Calculated properties

According to HSE06, the V_H defect in monoclinic CsOH·3H2O (space group P2_1/c) (atomic position 4e: 0.35, 0.66, 0.41) has a trap level Et − Ev (+3/+2) of 0.88 eV, a trap depth Ec − Et (+3/+2) of 5.63 eV, a trap level Et − Ev (+2/+1) of 2.01 eV, a trap depth Ec − Et (+2/+1) of 4.50 eV, a trap level Et − Ev (+1/-1) of 2.40 eV and a trap depth Ec − Et (+1/-1) of 4.11 eV.
At the r²SCAN+rVV10 level, orthorhombic BeBrCl (space group Ima2) shows an E(VB) − E(VB−1) of 0.20 eV.
At the DD-r²SCANH with spin-orbit coupling level, monoclinic CuAl3PN5 (space group P2_1) shows a calculated band gap of 4.49 eV.
At the r2SCAN level, tetragonal Ba2Mn2Co4Ni4Be3Si3As4 (space group I4/mmm) shows a heat of formation of -0.64 eV per atom.
At the r2SCAN level, orthorhombic YAu (space group Pnma) shows a real part of the relative permittivity at 633 nm of -5.4 and an optical dielectric constant (imaginary part, 633 nm) of 13.
At the HSE06 level, trigonal Mg2EuAs2 (space group P-3m1) ((0001) biaxial strain, ε = -1.5%) shows a minimum optical phonon frequency ω_min at the Γ point (imaginary modes negative) of 96.35 cm⁻¹.
At the r²SCAN+U level, trigonal NaBaCrF6 (space group P312) shows an electric field gradient Vzz at Na of 0.75 ×10²¹ V/m², an EFG asymmetry parameter η at the Na site of 0.00, an absolute value of eQV_zz/h at the sodium nucleus of 1.88 MHz, a highest-frequency Na NQR line of 0.940 MHz, an electric field gradient Vzz at Ba of -5.38 ×10²¹ V/m² and an EFG asymmetry parameter η at the Ba site of 0.00.
At the r2SCAN level, cubic Fr2KEuF6 (space group Fm-3m) shows a μ0M of 0.32 T.